Simulation summary

| formula | symmetry | functional | result |
|---|---|---|---|
| ScY3Se6 | R-3, rhombohedral | r²SCAN+rVV10 | DOS effective mass md* of the conduction band 6.4 m_e; conduction band effective density of states Nc at 300 K 4.1e+20 cm^-3; spacing of the two lowest CBs 0.00 eV; mh* 0.93 m_e; mh* (DOS) 1.5 m_e; Nv at 300 K 4.8e+19 cm^-3 |
| GaScZnO4 | R3m, rhombohedral | r2SCAN meta-GGA | DOS effective mass md* of the conduction band 0.37 m_e; conduction band effective density of states Nc at 300 K 5.6e+18 cm^-3; spacing of the two lowest CBs 1.93 eV; mh* 2.5 m_e; mh* (DOS) 6.3 m_e; Nv at 300 K 3.9e+20 cm^-3 |
| Zn3TeS2 | Cc, monoclinic | r2SCAN meta-GGA | DOS effective mass md* of the conduction band 0.17 m_e; conduction band effective density of states Nc at 300 K 1.7e+18 cm^-3; spacing of the two lowest CBs 0.80 eV; mh* 0.65 m_e; mh* (DOS) 1.0 m_e; Nv at 300 K 2.6e+19 cm^-3 |
| C16H12N4O4Zn | C2/c, monoclinic | r²SCAN+rVV10 | DOS effective mass md* of the conduction band 11 m_e; conduction band effective density of states Nc at 300 K 8.8e+20 cm^-3; spacing of the two lowest CBs 0.00 eV; mh* 5.0 m_e; mh* (DOS) 6.2 m_e; Nv at 300 K 3.9e+20 cm^-3 |
| C8H12N2O4 | P-1, triclinic | r²SCAN+rVV10 | DOS effective mass md* of the conduction band 9.0 m_e; conduction band effective density of states Nc at 300 K 6.8e+20 cm^-3; spacing of the two lowest CBs 0.02 eV; mh* 19 m_e; mh* (DOS) 10 m_e; Nv at 300 K 7.9e+20 cm^-3 |
| AmGdRa2O6 | Fm-3m, cubic | r2SCAN meta-GGA | DOS effective mass md* of the conduction band 29 m_e; conduction band effective density of states Nc at 300 K 4e+21 cm^-3; separation between the lowest conduction band and the next one of the same spin 0.00 eV; mh* 5.8 m_e; mh* (DOS) 7.7 m_e; Nv at 300 K 5.3e+20 cm^-3 |
| Rb4MgBr6 | R-3c | r²SCAN+rVV10 | DOS effective mass md* of the conduction band 0.36 m_e; conduction band effective density of states Nc at 300 K 5.5e+18 cm^-3; spacing of the two lowest CBs 1.23 eV; mh* 19 m_e; mh* (DOS) 20 m_e; Nv at 300 K 2.2e+21 cm^-3 |
| MoTaHfO6 | P-31c, trigonal | r²SCAN+U | DOS effective mass md* of the conduction band 5.2 m_e; conduction band effective density of states Nc at 300 K 3e+20 cm^-3; separation between the lowest conduction band and the next one of the same spin 0.00 eV; mh* 13 m_e; mh* (DOS) 19 m_e; Nv at 300 K 2e+21 cm^-3 |